Calculated properties

compound  space group  case  method  remark  result
MgCdS2  Pna21  -  r2SCAN  -  calculated smallest direct gap 2.81 eV
GdTaO4  P2/c  -  r2SCAN  -  crystal density 8.81 g/cm^3; energy relative to competing phases -63 meV atom⁻¹; cohesive energy per atom 7.40 eV/atom
SrNi₂V₂O₈  R3̄, no. 148  -  r2SCAN+U  -  single-crystal elastic constant C15 6.4 GPa
Hf₃PtC  Cmcm, no. 63  -  r2SCAN  -  DOS at EF with SOC 0.49 per eV per atom; SOC-corrected cohesive energy 7.16 eV/atom
U₃Fe₂C₅  I4/mmm, no. 139  -  r2SCAN  -  ε″ (interband, 3 eV) 15; ε″ (interband, 5 eV) 7.6
Ca₅Ga₂Sb₆  Pbam, no. 55  conduction electrons  HSE06+SOC  -  Seebeck coefficient at 900 K and a carrier concentration of 1e+18 cm⁻³ -43 uV/K; Seebeck coefficient at 900 K and a carrier concentration of 1e+19 cm⁻³ -109 uV/K; Seebeck coefficient at 900 K and a carrier concentration of 1e+20 cm⁻³ -170 uV/K; Seebeck coefficient at 900 K and a carrier concentration of 1e+21 cm⁻³ -38 uV/K
Fe₂VGa  P4/mmm, no. 123  -  r2SCAN  -  principal EFG component Vzz at the Fe site -1.45 ×10²¹ V/m²; asymmetry parameter η of the Fe EFG tensor 0.69; principal EFG component Vzz at the V site -2.51 ×10²¹ V/m²; asymmetry parameter η of the V EFG tensor 0.72; V quadrupolar coupling constant CQ (absolute value) 3.16 MHz; position of the highest-frequency peak in the vanadium NQR spectrum 0.639 MHz
Mg₂Al₂Te₂S₃  P3̄m1, no. 164  conduction electrons  HSE06+SOC  -  Seebeck coefficient at 900 K and a carrier concentration of 1e+18 cm⁻³ -659 uV/K; Seebeck coefficient at 900 K and a carrier concentration of 1e+19 cm⁻³ -461 uV/K; Seebeck coefficient at 900 K and a carrier concentration of 1e+20 cm⁻³ -267 uV/K; Seebeck coefficient at 900 K and a carrier concentration of 1e+21 cm⁻³ -105 uV/K
Sc2AuAl3  R-3m  -  r2SCAN  -  DOS(EF) 0.61 per eV per atom
Zr₂Co₃Ga₄  Fmmm, no. 69  -  r2SCAN  -  V/N 15 Å³ per atom
Sr₃Cu₂Si₂  C2/m, no. 12  -  r2SCAN  -  modulus of elasticity in shear 21.5 GPa; Young modulus 55.3 GPa; Poisson's coefficient ν 0.29; crystal density 4.12 g/cm^3; inverse volume compressibility 42.3 GPa; AU 0.18
amorphous SiAlOxNy (Si:Al = 82:18, O:N = 27:73)  -  -  r2SCAN+rVV10  a learned potential made the glass  mass per unit volume 2.928 g/cm^3; Young modulus 199.183 GPa; cation coordination number (mean) 4.027; bond length (mean) 1.745 Å; E_form -1.561 eV/atom